RbAg₃Te₂ (C2/m) | DFT-HSE06 | calculated direct band gap: 1.01 eV | calculated energy gap including spin-orbit interaction: 0.86 eV | calculated smallest same-k valence-to-conduction gap with SOC: 0.86 eV
CrSn₂F₆ (P1̄) | r2SCAN+U+rVV10 | Cr 3d orbital occupancy per atom: 4.3 | VBM-referenced center of mass of the occupied Cr 3d partial DOS: -1.39 eV | Sn 5s orbital occupancy per atom: 1.7 | VBM-referenced center of mass of the occupied Sn 5s partial DOS: -4.97 eV | Sn 5p orbital occupancy per atom: 0.9 | VBM-referenced center of mass of the occupied Sn 5p partial DOS: -5.08 eV
CsAsOF4 (P21/c) | DFT-r2SCAN | high-frequency edge of the phonon DOS: 761 1/cm | centroid of the phonon DOS: 321 1/cm | Debye temp. (from avg. phonon frequency): 615 K | maximum phonon gap width Δω_max: 48 1/cm | ZPVE: 59.6 meV atom⁻¹ | specific heat capacity at constant volume cV (T = 298 K): 0.457 J/g·K
CrV₂MoO₆ (R3) | r2SCAN+U shifted to the HSE06 gap | long-wavelength refractive index: 2.41 | electronic dielectric constant: 5.83 | refractive index at 589 nm: 2.64 | static electronic birefringence: 0.056 | optical anisotropy Δn (589 nm): 0.066 | direct absorption edge (α = 1 μm⁻¹): 2.39 eV